Compound	Symmetry	Case	Theory	Remark	Result
Ba7Ga4Sb9	Pmmn	-	r2SCAN+rVV10	-	elastic modulus c44 7.9 GPa; elastic modulus c55 18.2 GPa; elastic modulus c66 23.4 GPa
anatase titanium(IV) oxide	-	diffusion of interstitial W, q = +4	r²SCAN	-	energy barrier for three-dimensional migration 2.06 eV
Hg₃GeO₄	P1, no. 1	-	HSE	-	theoretical direct band gap 3.28 eV; theoretical E_gap with SO coupling 2.79 eV; theoretical minimum direct band gap with spin-orbit coupling 3.27 eV
Ba2IrNiO6	Fm-3m	+1% biaxial strain in the (001) plane	r²SCAN	doubtful: two programs disagree under PBEsol	mean in-plane normal stress in the tension-positive convention 2.139 GPa
talc-1A (Mg₃Si₄O₁₂H₂)	-	hole-type charge carriers	r2SCAN + SOC	The holes are so heavy that they may hop rather than move in bands, which the calculation assumes	peak thermoelectric power factor per relaxation time at 300 K 12 ×10¹⁰ W/(m K² s); peak thermoelectric power factor per relaxation time at 600 K 20 ×10¹⁰ W/(m K² s); peak thermoelectric power factor per relaxation time at 900 K 22 ×10¹⁰ W/(m K² s)
InSiSe3	P-31m	P on Se's site, in the growth that favours it most	r2SCAN+rVV10 with HSE06 band edges	-	formation energy at the VBM for charge state +1 1.30 eV; formation energy at the VBM for charge state 0 1.43 eV; formation energy at the VBM for charge state -1 2.07 eV
ReWAgCaO₈	P2/c, no. 13	-	r²SCAN	-	shear modulus 23 GPa; Young's modulus E 61 GPa
TaHfSe	P4/nmm, no. 129	-	rev-vdW-DF2	-	interlayer sliding barrier 11.60 meV/Å²; interlayer sliding barrier (at the harder gap if there are two) 11.60 meV/Å²
Al₉CrO₁₈B₂	P1, no. 1	-	r2SCAN+U	-	E above hull 7 meV per atom; mass density 3.02 g/cm^3
Ga₂O₃(0001) (R3̄c) deposited on WSe₂(0001) (P6₃/mmc)	-	-	r2SCAN+rVV10	-	W_sep 0.44 J m⁻²; shortest film–substrate distance 2.86 Å; interface dipole Δ 0.76 eV
InScSe₃	Cmc2₁, no. 36	electron carriers	r2SCAN + SOC	The undoped crystal's own electrons and holes change the coefficient by 10 μV/K or more up to 10¹⁸ per cm³ at 900 K, and the second set's often at heavier doping and lower temperature too. Those values hang on the gap, and on giving electrons and holes the same relaxation time. r2SCAN usually makes a gap too narrow. HSE06 gives these bands a gap of 1.29 eV	Seebeck coefficient at 300 K and a carrier concentration of 1e+18 cm⁻³ -550 μV/K; Seebeck coefficient at 300 K and a carrier concentration of 1e+19 cm⁻³ -352 μV/K; Seebeck coefficient at 300 K and a carrier concentration of 1e+20 cm⁻³ -158 μV/K; Seebeck coefficient at 300 K and a carrier concentration of 1e+21 cm⁻³ -25 μV/K
AuPdLi	Imma, no. 74	1:1 superlattice	r²SCAN	-	mass density 9.606 g/cm^3; ⟨dNN⟩ 2.782 Å; a 5.271 Å; lattice parameter b 5.422 Å; c-axis length 7.508 Å; average distance between Pd and its 6 nearest neighbours 2.655 Å